{"compound": "brannerite CdV₂O₆", "system": "vanadium-site silicon (Si(V))", "method": "r²SCAN with HSE06 band edges", "transition level ε(1+/2+) measured from the VBM [eV]": 0.67, "transition level ε(1+/2+) measured down from the CBM [eV]": 3.01, "transition level ε(1-/1+) measured from the VBM [eV]": 1.38, "transition level ε(1-/1+) measured down from the CBM [eV]": 2.31}
{"compound": "Mg2CdO3", "space_group": "Cc", "method": "r²SCAN", "remark": "without LO-TO splitting", "top zone-centre optical mode [cm⁻¹]": 558}
{"compound": "Sr₃LaBi₃", "space_group": "C2, No. 5", "method": "r²SCAN+rVV10", "theoretical density [g/cm^3]": 6.73, "energy above the convex hull of competing phases [meV/atom]": -31, "cohesion energy [eV/atom]": 3.72}
{"compound": "FeScIn₂O₆", "space_group": "R3, No. 146", "system": "evaluated at temperature T = 600 K", "method": "r²SCAN+U", "frequency below which phonons contribute 50% of κL [cm⁻¹]": 68, "frequency below which phonons contribute 90% of κL [cm⁻¹]": 164}
{"compound": "Rb₃GePSe₇", "space_group": "P1̄, No. 2", "method": "r²SCAN+rVV10", "elastic modulus c24 [GPa]": -2.7, "elastic modulus c25 [GPa]": -0.2, "elastic modulus c26 [GPa]": -1.7, "elastic modulus c34 [GPa]": -2.7, "elastic modulus c35 [GPa]": -2.0, "elastic modulus c36 [GPa]": 0.4}
{"compound": "Rb₃PaO₄", "space_group": "Cmmm, No. 65", "method": "r²SCAN", "energy above the convex hull [meV/atom]": 36, "cohesion energy [eV/atom]": 5.09, "theoretical density [g/cm^3]": 5.62, "SOC-corrected formation energy [eV/atom]": -2.599}
{"compound": "Sc₃Au₄Si₂", "space_group": "C2/m, No. 12", "method": "r²SCAN", "silicon electric field gradient (Vzz) [×10²¹ V/m²]": 3.31, "(Vxx − Vyy)/Vzz at the Si site": 0.29}
{"compound": "MgAgAl₃", "space_group": "P2₁/m, No. 11", "method": "r²SCAN", "g(EF) [per eV per atom]": 0.28}
{"compound": "Ba₃TiS₅", "space_group": "I4/mcm, No. 140", "system": "barium-site potassium (K(Ba)), 8h site at (0.16, 0.66, 0)", "method": "r²SCAN+rVV10 with HSE06 band edges", "transition level ε(1-/0) measured from the VBM [eV]": 0.34, "transition level ε(1-/0) measured down from the CBM [eV]": 1.86}
{"compound": "InSb₄Te₇", "space_group": "P3̄m1, No. 164", "method": "r²SCAN+rVV10", "volume per atom [Å³ per atom]": 32.3}
{"compound": "Nb₃Pd", "space_group": "Cmmm, No. 65", "method": "HSE06", "remark": "doubtful: it includes the strain energy of another functional's geometry", "ΔHf [eV/atom]": -0.22}
{"compound": "V₂Co₃Ga₂", "space_group": "R3̄m, No. 166", "method": "r²SCAN", "elastic modulus c11 [GPa]": 305, "elastic modulus c12 [GPa]": 104, "elastic modulus c13 [GPa]": 111, "elastic modulus c33 [GPa]": 278, "elastic modulus c44 [GPa]": 55.1, "elastic modulus c14 [GPa]": 1.8}